{"formula": "melt-quenched amorphous C₆₅H₂₂Si₁₃ (2.106 g/cm3)", "xc": "r²SCAN+rVV10", "remark": "a learned potential made the glass", "vibrational entropy at 300 K [k_B per atom]": 0.878, "zero-point energy [meV/atom]": 177}
{"formula": "RhNi3", "sg": "Pmmn", "xc": "PBEsol+DMFT", "electronic heat capacity coefficient γ [mJ/(mol K²)]": 48.56}
{"formula": "Sc₂Te", "sg": "Pnma", "xc": "r²SCAN, harmonic", "vibrational entropy at 298 K by r2SCAN [J/(mol K)]": 102.9, "highest phonon at Γ without the LO shift by r2SCAN [cm⁻¹]": 246, "most imaginary phonon (negative, or 0 if there is none) by r2SCAN [cm⁻¹]": 0, "lowest optical phonon at Γ (negative if imaginary) by r2SCAN [cm⁻¹]": 42, "mean phonon frequency by r2SCAN [cm⁻¹]": 159, "zero-point energy by r2SCAN [meV per atom]": 29.5}
{"formula": "Pt₂ScY₂", "sg": "P4/mbm", "xc": "DFT-r2SCAN", "energy above hull [meV/atom]": 56, "cohesive energy [eV/atom]": 5.84, "states at Fermi level [per eV per atom]": 0.57, "unenhanced Sommerfeld coefficient [mJ/(mol K²)]": 6.75, "density [g/cm³]": 9.05, "formation energy with spin-orbit coupling [eV/atom]": -1.103}
{"formula": "InAgTi", "sg": "C2/m", "xc": "PBEsol+DMFT", "electronic heat capacity coefficient γ [mJ/(mol K²)]": 14.043}
{"formula": "RhSr₂", "sg": "Fm3̄m", "xc": "DFT-r2SCAN", "energy above hull [meV/atom]": 94, "cohesive energy [eV/atom]": 3.12, "states at Fermi level [per eV per atom]": 1.11, "unenhanced Sommerfeld coefficient [mJ/(mol K²)]": 7.86, "density [g/cm³]": 4.78}
{"formula": "TcOCl2", "sg": "C2/m", "xc": "r²SCAN+rVV10", "energy above hull [meV/atom]": 68, "cohesive energy [eV/atom]": 4.26, "states at Fermi level [per eV per atom]": 0.39, "unenhanced Sommerfeld coefficient [mJ/(mol K²)]": 3.68, "density [g/cm³]": 4.14}
{"formula": "Ru₃Sc₅", "sg": "P4/mmm", "xc": "DFT-r2SCAN", "energy above hull [meV/atom]": 1, "cohesive energy [eV/atom]": 5.42, "states at Fermi level [per eV per atom]": 0.47, "unenhanced Sommerfeld coefficient [mJ/(mol K²)]": 8.80, "density [g/cm³]": 5.80}